* Aurivillius-phase Bi$_2$W$_2$O$_9$ (space group #60), O$_\text{i}$ defect: r²SCAN with HSE06 band edges (remark: further charges may be stable) number of unpaired electrons (q = +2) 0.00, number of unpaired electrons (q = +1) 1, number of unpaired electrons (q = 0) 0.00, number of unpaired electrons (q = -2) 0.00
* Co$_3$Au$_2$Ga$_8$ (space group #65): r²SCAN number of 4p electrons per gallium atom in filled states 2.2, occupied Ga 4p band centre relative to E$_F$ -4.16 eV
* CeAlSi2 (space group P-3m1): r²SCAN minimum Si–Si interatomic distance 2.40 angstrom, first-neighbor distance r(Al–Si) 2.49 angstrom, first-neighbor distance r(Ce–Si) 3.09 angstrom
* Mg$_8$Ga$_3$Ge$_2$ (space group #65): r²SCAN EFG tensor eigenvalue V$_{zz}$ for Ge 4.70 ×10²¹ V/m², EFG asymmetry parameter η at the Ge site 0.18, modulus of the germanium nuclear quadrupole coupling e²Qq/h 22.3 MHz, position of the highest-frequency peak in the germanium NQR spectrum 3.70 MHz
* SrMnO$_4$ (strontium manganate(VI)) (space group #14): r²SCAN+U vibrational Helmholtz free energy at 50 K 67 meV atom⁻¹, vibrational Helmholtz free energy at 100 K 64 meV atom⁻¹, vibrational Helmholtz free energy at 200 K 51 meV atom⁻¹, vibrational Helmholtz free energy at 298 K 31 meV atom⁻¹, vibrational Helmholtz free energy at 600 K -68 meV atom⁻¹, vibrational Helmholtz free energy at 1000 K -254 meV atom⁻¹
* BaAu$_2$ (space group #191): optB86b-vdW formation energy per atom -0.8 eV atom⁻¹
* CsCl-type LaAg (space group Pm-3m): r²SCAN density of states at the Fermi level 0.75 per eV per atom
* Zr$_3$C (space group #62): r²SCAN density 6.20 g/cm^3, ΔE vs. competing phases 90 meV atom⁻¹, crystal binding energy relative to isolated atoms 6.64 eV atom⁻¹, density of states at the Fermi energy 0.72 per eV per atom